Calculations on FePd4 in I4/m with r²SCAN+rVV10 yield a modulus of rigidity of 59 GPa and an E-modulus of 160 GPa. Calculations on C18H24CuN2O12 in P-1 with hybrid DFT (HSE06) yield a computed bandgap of 3.1 eV. With r²SCAN+rVV10, we obtain for Al4Ba4Ge3Si in Pmm2 a mass per unit volume of 4.53 g/cm^3, a signed distance to the hull of all other phases (positive above) of 96 meV/atom, an atomisation energy per atom of 3.88 eV per atom and a density of states at the Fermi level of 0.53 per eV per atom. With r²SCAN+rVV10 shifted to the HSE06 gap, we obtain for SrLaAgS3 in Pnma a static index of refraction (electronic only) of 2.42, an optical permittivity ε_opt of 5.83, a real part of the complex refractive index at 589 nm of 2.56, a double refraction at long wavelengths of 0.053, a double refraction for 589 nm light of 0.053 and a photon energy at which the direct absorption coefficient reaches 1 μm⁻¹ of 3.11 eV. Calculations on Ca2Li3O6Ta in C2/m with hybrid DFT (HSE06) yield a computed direct band gap of 6.24 eV, a computed band gap in the presence of spin-orbit coupling of 6.02 eV and a computed SOC-corrected minimum direct gap of 6.21 eV. Calculations on a 2D sheet of GeSe6Sn2 (biaxial strain ε_∥ = +1%) with r²SCAN+SOC yield a CBM depth below vacuum of 5.5 eV. Calculations on TiAu4 in I4/m with r²SCAN + SOC yield an Au orbital moment for magnetization along the c axis of 0.005 μ_B and an Au orbital moment for magnetization along the a axis of 0.001 μ_B. Calculations on a F vacancy in F7SnY in P21/c (Wyckoff position 4e at (0.48, 0.23, 0.36)) with DD-RSH-CAM yield a trap level E_t − E_v (0/+) of 8.21 eV, a trap depth E_c − E_t (0/+) of 3.79 eV, a trap level E_t − E_v (−/0) of 8.54 eV and a trap depth E_c − E_t (−/0) of 3.46 eV. Calculations on B6Co2NiY2 in Cmmm with DFT (r2SCAN) yield a r2SCAN electron-phonon resistivity at 300 K in the lowest-resistivity direction of 19.05 μΩ·cm. With r²SCAN+U, we obtain for Cr(PO4)(OH) in P-1 a current spin polarisation P of 100 %. Calculations on a (120)-oriented Au4CePd7 surface in P-1 with RPBE yield a work function Φ of 4.4 eV. Calculations on Co3LaP2 in Pmmn with DFT (r2SCAN) yield a magnetic moment per atom of 0.2 μB per atom. With DFT (r2SCAN), we obtain for Ca4PtN in C2/c an avg. Bader charge (Ca) of 1.24 e, an avg. Bader charge (Pt) of -2.83 e and an avg. Bader charge (N) of -2.11 e. Calculations on Ga3Y2Zn in P3m1 with DFT (r2SCAN) yield an avg. Bader vol. (Y) of 16.4 Å³, an avg. Bader vol. (Zn) of 19.6 Å³ and an avg. Bader vol. (Ga) of 22.8 Å³. Calculations on Ga on Cu's site in Cu2GaAlTe4 in I-4 (site 2a at 0 0 0) with hybrid DFT (HSE06) (remark: further charges may be stable) yield a trap level E_t − E_v (0/2+) of 0.72 eV and a trap depth E_c − E_t (0/2+) of 0.87 eV. With r²SCAN+rVV10 with HSE06 band edges, we obtain for a Be vacancy in BeCd3Se4 in P-43m (in the growth regime where the defect forms most readily) a ΔE_f(q = +4) with the Fermi energy at the VBM of 2.09 eV, a ΔE_f(q = +3) with the Fermi energy at the VBM of 1.49 eV, a ΔE_f(q = +2) with the Fermi energy at the VBM of 1.32 eV, a ΔE_f(q = +1) with the Fermi energy at the VBM of 2.28 eV, a ΔE_f(q = 0) with the Fermi energy at the VBM of 2.20 eV and a ΔE_f(q = -1) with the Fermi energy at the VBM of 2.43 eV. With hybrid DFT (HSE06), we obtain for stillwellite-type calcium borophosphate an optical permittivity ε_opt of 2.71, an index of refraction of 1.65, a Δn of 0.011, a reflectivity below the band gap of 0.060 and a high-frequency polarizability α_∞ of 7.39 Å³ per formula unit. Calculations on O vacancy in KTlO2 in R-3m (in the growth that favours it most) with r²SCAN with HSE06 band edges yield a defect formation energy at mid-gap of -0.28 eV. With r²SCAN+rVV10, we obtain for Sn3SrTe4 in Pm-3m a mass per unit volume of 5.96 g/cm^3 and an atomisation energy per atom of 3.49 eV per atom. Calculations on Ca2IrO6Ru in C2/m (double counting: fixed, bands: pbesol, kelvin: 600) with PBEsol+DMFT at 600 K with a fixed double counting yield a magnetic-ion PDOS normalized to the total DOS at the poorer DMFT gap edge (0 when the gap is absent or determined by a wide band) of 0.00 %. Calculations on MgCdS2 in I-42d with DFT (r2SCAN) yield a maximum longitudinal piezoelectric stress coefficient of 0.35 C/m2, a maximum longitudinal piezoelectric strain coefficient of 6.1 pC/N, a largest shear component of the piezoelectric strain tensor of 10.7 pC/N, a magnitude of the hydrostatic piezoelectric coefficient d_h of 0.0 pC/N, a maximum longitudinal piezoelectric voltage coefficient of 87.7 mV m/N and a maximum k_t² of 1.8 %. Calculations on Ag2KPS3Se in Cm with DFT (r2SCAN) yield an elastic stiffness C44 of 10.2 GPa, an elastic stiffness C55 of 17.1 GPa, an elastic stiffness C66 of 12.4 GPa, an elastic stiffness C15 of 0.1 GPa, an elastic stiffness C25 of 1.3 GPa and an elastic stiffness C35 of 0.4 GPa. With DFT (r2SCAN), we obtain for BiO6ScTa in P42nm an interband imaginary permittivity ε″ at 0.5 eV of 9.7, an interband imaginary permittivity ε″ at 0.75 eV of 2.4, an interband imaginary permittivity ε″ at 1 eV of 0.02, an interband imaginary permittivity ε″ at 1.25 eV of 0.09, an interband imaginary permittivity ε″ at 1.5 eV of 0.42 and an interband imaginary permittivity ε″ at 2 eV of 3.4. With DFT (r2SCAN), we obtain for CsGe4Li12Na3O16 in I4/m a band gap pressure coefficient of 61.8 meV/GPa, a computed volume deformation potential of the band gap a_V of -4.41 eV, a computed volume deformation potential of the minimum direct band gap of -4.35 eV and a bulk modulus (K) of 71.4 GPa.